Calculated properties

r2SCAN+rVV10 gives Tl4Pm3BiS8 in R-3m an average electron effective mass of 0.42 m_e.